Formula; Space group; Method; Result
tetragonal SiO2; I4_1/amd; SevenNet-l3i5 (machine-learned potential); "volume of the conventional unit cell 105.9 Å³; number of atoms in the cell 12"
Zr6CSb; R-3; r2SCAN; "volume of the conventional unit cell (hexagonal axes, Z = 3) 504.0 Å³; volume per atom 21.00 Å³"
rhombohedral V2LiF6; R3; r²SCAN+U; "volume of the conventional unit cell (hexagonal axes) 315.6 Å³; number of formula units Z 3"
rhombohedral Sn2CaP2; R-3m; r²SCAN+rVV10; "volume of the conventional unit cell (hexagonal axes) 363.3 Å³; number of formula units Z 3; volume per atom 24.22 Å³"
MnGeO3; Pbca; PBE+U; "volume of the conventional unit cell (Z = 16) 1031 Å³; volume per atom 12.89 Å³"
monoclinic InSn2Te4; P2/m; HSE06; volume of the conventional unit cell (7 atoms) 228.3 Å³
monoclinic TaInO4; C2; r2SCAN; volume of the conventional unit cell (Z = 8) 584.3 Å³
monoclinic WP2; -; MACE-MPA-0 (machine-learned potential); "volume of the conventional unit cell 178.6 Å³; number of formula units Z 4"